Simulation summary

[PBEsol] Bi₂VO₅ in Cmc2₁: heat of formation = -1.71 eV atom⁻¹
[r2SCAN+D3] FeSi-type rhenium monosilicide: heat of formation = -0.34 eV atom⁻¹; vs measured: formation enthalpy -10.2 kcal/mol (cubic)
[r2SCAN+U] manganese(III) metaphosphate in Cc: heat of formation = -2.33 eV atom⁻¹
[r²SCAN] SrCa₂Au₃ in P4/mmm: heat of formation = -0.79 eV atom⁻¹
[r²SCAN] MnNi₆Be₃Si₂ in P4/mmm: heat of formation = -0.39 eV atom⁻¹
[MACE-MPA-0 (machine-learned potential)] YZrB4 in P6/mmm, 1 + 1 superlattice: heat of formation = -0.81 eV atom⁻¹
[PBEsol] ordered Ga₀.₈Al₀.₂ in C2/m: heat of formation = 0.02 eV atom⁻¹
[PET-OMAD-S (machine-learned potential)] ordered Hg₀.₈Cd₀.₂Te in I4̄m2: heat of formation = -0.18 eV atom⁻¹
[r2SCAN+U] manganese(III) fluoride in Pm3̄m: heat of formation = -2.75 eV atom⁻¹; vs measured: MnF3 (C2/c): formation enthalpy -1071.1 kJ/mol (298 K)
[r2SCAN+U] ZnFe2(AsO4)2(OH)2 in P21/c: heat of formation = -1.52 eV atom⁻¹
[r²SCAN] YAg₂Zn₁₀ in Fmmm: heat of formation = -0.16 eV atom⁻¹
[r2SCAN+rVV10] Na3NbO4 in C2/m: heat of formation = -2.47 eV atom⁻¹